Simulation summary

| compound | space group | functional | remark | result |
|---|---|---|---|---|
| ZrCoNiSi$_2$ | I$\bar{4}$m2, no. 119 | PBEsol | - | conventional cell volume (10 atoms) 132.8 Å³ |
| scheelite-type CaMoO$_4$ | - | LDA | - | unit cell volume 292.0 Å³; number of atoms in the cell 24 |
| AgCuH₂O₂ | P4̄m2, tetragonal | MACE-MPA-0 (machine-learned potential) | - | cell volume (6 atoms) 62.93 Å³; volume per atom 10.49 Å³ |
| MnRuSi | Cm | SevenNet-l3i5 (machine-learned potential) | - | conventional cell volume 147.8 Å³; number of formula units Z 4 |
| Ru$_2$SnSeS$_2$ | Pc, no. 7 | PBEsol | - | unit cell volume 208.9 Å³; number of formula units Z 2 |
| ordered Cd$_{0.5}$Zn$_{0.5}$Se | R3m, no. 160 | PBE+D4 | - | unit cell volume (hexagonal axes) 310.1 Å³; number of atoms in the cell 12 |
| KSc$_2$Br$_6$ | P$\bar{3}$1m, no. 162 | PBEsol | - | cell volume (Z = 1) 295.1 Å³ |
| Mn4NiIn5 | P4/mmm | r2SCAN | - | volume of the unit cell 178.9 Å³; number of formula units Z 1; volume per atom 17.89 Å³ |
| In$_2$Se | P$\bar{3}$m1, no. 164 | optPBE-vdW | - | unit cell volume 90.83 Å³; number of formula units Z 1 |
| MnCu$_3$ | Cmmm, no. 65 | PET-OMat-S (machine-learned potential) | not the ground state | unit cell volume (Z = 2) 99.37 Å³ |
| Os3CuAl6 | P4/mmm | r2SCAN | - | conventional cell volume 136.0 Å³; number of atoms in the cell 10 |
| Ba$_2$SnTe$_4$ | I4/mmm, no. 139 | PBEsol | - | unit cell volume 546.1 Å³; number of atoms in the cell 14 |
| SrPdPb$_3$ | I4mm, no. 107 | OFR2 | - | unit cell volume 284.8 Å³; number of atoms in the cell 10; volume per atom 28.48 Å³ |
| Ce$_6$NbO$_{12}$ | R$\bar{3}$, no. 148 | r2SCAN | - | volume of the unit cell (hexagonal axes, Z = 3) 865.8 Å³ |
| columbite CdNb$_2$O$_6$ | - | HSE06 | - | unit cell volume 438.1 Å³; number of atoms in the cell 36 |
| TiGe | Cmcm, no. 63 | MACE-MPA-0 (machine-learned potential) | - | unit cell volume 128.3 Å³; number of formula units Z 4 |
| Au2Cu2SnSb | I4mm | r2SCAN | - | volume of the unit cell (12 atoms) 221.4 Å³ |
| LaNiSi | I4$_1$md, no. 109 | PBE | - | unit cell volume (12 atoms) 246.1 Å³ |
| Co$_3$Ni$_4$ | C2/m, no. 12 | PBEsol | - | unit cell volume (Z = 2) 145.1 Å³; volume per atom 10.36 Å³ |
| ordered Nb$_2$MoSi$_{1.5}$Ge$_{0.5}$ | Imma, no. 74 | PBEsol | - | unit-cell volume (40 atoms) 611.7 Å³ |
| ZrS$_3$ | P2$_1$/m, no. 11 | r²SCAN-L | - | unit-cell volume 172.4 Å³; number of formula units Z 2; volume per atom 21.55 Å³ |
| B2 CdAg | - | PBEsol | - | unit cell volume (Z = 1) 36.13 Å³ |
| Zr$_2$CoNi | P2$_1$/m, no. 11 | SevenNet-0 (machine-learned potential) | - | conventional cell volume (Z = 2) 133.2 Å³ |
| L12 NiPd$_3$ | - | LDA | - | unit cell volume (4 atoms) 52.94 Å³; volume per atom 13.23 Å³ |